1. cubic perovskite KSnI3 [Pm-3m]: r2SCAN conventional cell volume 240.3 Å³, number of atoms in the cell 5
2. rhombohedral La2SnI2 [R-3m]: r2SCAN+D3(BJ) cell volume V (hexagonal axes, Z = 3) 605.9 Å³
3. rhombohedral Sn2AsTe [R-3m]: rev-vdW-DF2 unit cell volume (hexagonal axes, Z = 3) 333.5 Å³, volume per atom 27.79 Å³
4. hexagonal Sr2Ni3Pt6B6 [P6/mmm]: r2SCAN conventional cell volume (17 atoms) 240.9 Å³
5. monoclinic CaAlInO4 [P21/m]: HSE06 cell volume 169.8 Å³, number of atoms in the cell 14, volume per atom 12.13 Å³
6. monoclinic hafnium germanate [C2/m]: PBEsol unit cell volume 304.4 Å³, number of atoms in the cell 24, volume per atom 12.69 Å³
7. inverse spinel iron(II,III) oxide: r2SCAN+rVV10 unit cell volume 599.0 Å³, number of formula units Z 8, volume per atom 10.70 Å³
8. monoclinic GaAlN2 [Cm]: PBEsol unit-cell volume 261.9 Å³, number of atoms in the cell 24
9. tetragonal Ga4GeAs2Se [I-42m]: r2SCAN cell volume 371.9 Å³, number of formula units Z 2
10. MgGeN2 [R3m]: r2SCAN volume of the conventional unit cell (hexagonal axes, Z = 3) 143.1 Å³
11. rhombohedral MgIn6Cl8 [R-3]: r2SCAN+rVV10 volume of the unit cell (hexagonal axes) 1283 Å³, number of atoms in the cell 45
12. tetragonal CuGa2AsS2 [I-4m2]: r2SCAN unit-cell volume (12 atoms) 239.6 Å³
13. RbSr2Br5 [I4/mcm]: r2SCAN+rVV10 unit cell volume (32 atoms) 1027 Å³
14. CuAl2-type dimanganese boride: r2SCAN volume of the unit cell 110.4 Å³, number of formula units Z 4
15. In2AlAs3 [Cm]: HSE12s unit cell volume (Z = 2) 267.4 Å³
16. rhombohedral Y2IrPd3 [R-3m]: PBEsol cell volume (hexagonal axes, Z = 3) 322.8 Å³
17. monoclinic Ga5AlAsSb5 [Cm]: SevenNet-0 (machine-learned potential) cell volume V (Z = 2) 696.2 Å³, volume per atom 29.01 Å³
18. hexagonal La4YTh [P63/mmc]: r2SCAN cell volume V 426.7 Å³, number of atoms in the cell 12
19. tetragonal HfGaAl [P4/nmm]: MACE-MPA-0 (machine-learned potential) volume of the conventional unit cell (Z = 2) 104.6 Å³
20. zinc blende indium phosphide [F-43m]: TPSS cell volume V 210.7 Å³, number of formula units Z 4
21. rhombohedral Zr3Ta2Nb2N7 [R3m]: PET-OMAD-S (machine-learned potential) unit-cell volume (hexagonal axes) 462.5 Å³, number of formula units Z 3, volume per atom 11.01 Å³
22. hexagonal SrMg2Ag3 [P6/mmm]: r2SCAN volume of the unit cell (6 atoms) 136.6 Å³
23. cubic Zr3As4 [I-43d]: SevenNet-0 (machine-learned potential) cell volume (28 atoms) 551.4 Å³, volume per atom 19.69 Å³
24. 10H-SiC [P3m1]: PBEsol cell volume V (20 atoms) 206.7 Å³, volume per atom 10.33 Å³
25. VWCo2Ge2 [Pmn21]: PBEsol unit cell volume (Z = 2) 152.7 Å³
26. monoclinic Ni7Pd3 [C2/m]: OFR2 unit cell volume (20 atoms) 236.0 Å³, volume per atom 11.80 Å³
27. Mg3O2Se [P4/mmm]: r2SCAN+rVV10 volume of the unit cell 1050 Å³, number of formula units Z 13, volume per atom 13.46 Å³
28. rhombohedral Ba2MgPd [R3m]: optB88-vdW unit cell volume (hexagonal axes) 470.1 Å³, number of formula units Z 3
29. TaW2Re [Fm-3m]: HSE06 unit-cell volume 254.4 Å³, number of atoms in the cell 16
30. orthorhombic WGeSi [Cmmm]: PBE cell volume (12 atoms) 174.7 Å³
31. rhombohedral V6Mo [R-3]: PBEsol unit cell volume (hexagonal axes) 278.7 Å³, number of formula units Z 3
32. trigonal NbPb8Se [P-3m1]: r2SCAN unit-cell volume (20 atoms) 583.4 Å³